Computed values

r2SCAN-L gives KTlBa2Br6 [R3] an atomic volume of 42.2 Å³/atom.
PBEsol gives ZnHg4SSe4 [Imm2] (on the lattice of ZnCd4SSe4) a lowest optical phonon frequency at Γ (imaginary shown as negative) of 10.20 cm-1.